V3Zn [Cmmm] by hybrid DFT (HSE06) → N(E) within ~0.2 eV of EF 0.626 states/eV per atom, Fermi-surface average of vF 4.628 10⁵ m/s, Hill-averaged shear modulus GH 52.67 GPa, Young's modulus (Voigt–Reuss–Hill average) 143.5 GPa, Voigt-Reuss-Hill Poisson ratio ν_VRH 0.362, longitudinal acoustic velocity (polycrystalline average) 5.973 km/s
zinc sulphide (ZnS) [P3m1], S-site Sn (Sn_S) (site 8 of 8), 1 out of 24 by vdW-DF2 (remark: doubtful: it includes the strain energy of another functional's geometry) → substitution energy 4.20 eV
O4SbV [C2] by SevenNet-0+D3(BJ) (machine-learned potential) → cell volume per atom 15.9 Å3/atom
Co2ReTi3 [P4/mmm] by HISS → cell volume per atom 13.5 Å3/atom
Pm-3m ZrRh3(100) on a P-43n Ag3PO4(100) substrate by r2SCAN+rVV10 with HSE06 band edges (remark: this method failed a lab check: a barrier's change between two metals on one substrate) → ΦBn 0.19 eV, ΦBp 1.58 eV
monoclinic gallium(III) oxide, Li–In defect pair (Li_Ga–In_Ga) by hybrid DFT (HSE06) (remark: the host may rearrange around In_Ga–Li_Ga(+2)) → net spin magnetic moment ms at defect charge +2 2 Bohr magnetons
CoTiZn [Cmcm] by DFT (r2SCAN) → ωp 3.58 eV, root-mean-square Fermi velocity 3.52 ×10⁵ m/s, ρ0 × λ 14.5 ×10⁻¹⁶ Ω m², minimum plasma energy ħω_p 2.55 eV, ωp,max 4.18 eV, product of bulk resistivity and mean free path (ρ0λ) along the optimal axis 11.2 ×10⁻¹⁶ Ω m²
Co2O7Pd2 [Fd-3m], T = 600 K by r2SCAN+U → 3rd-order/2nd-order force ratio in percent for thermal displacements with classical statistics 18, percentage contribution of four-phonon processes to the scattering of heat-carrying phonons 12, percentage contribution of tunneling to thermal conductivity 23